r²SCAN+rVV10 predicts that LiIn3Bi (space group Cm) has a total magnetic moment per formula unit of 0.00 μB.